Calculated properties

compound	symmetry	theory	remark	result
Ag$_2$HgSI$_2$ (310) surface	No. 36	HSE06, as a correction to r2SCAN+rVV10	about 0.6 eV less on a face of like energy	surface ionisation energy calculated with HSE06 6.54 eV; depth of the HSE06 conduction band edge below the vacuum level at the most stable surface 4.14 eV
InBH$_4$ (210) surface	No. 216	HSE06, as a correction to r2SCAN+rVV10	-	surface ionisation energy calculated with HSE06 5.79 eV; surface HSE06 electron affinity 1.97 eV